First-principles data

Cs2CuNbSe4 (space group Fddd)
functional: AM05
unit cell volume (Z = 8): 2198 Å³

PtGe3O8 (space group Cmmm)
functional: HSE06 hybrid DFT
conventional cell volume: 231.4 Å³
number of atoms in the cell: 24

mercury telluride (space group P4_2/mnm)
functional: LDA+U+SOC
unit cell volume (Z = 4): 279.2 Å³
volume per atom: 34.90 Å³

CaZn2NSb (space group Pmmm)
functional: DFT (PBEsol)
unit cell volume: 87.33 Å³
number of atoms in the cell: 5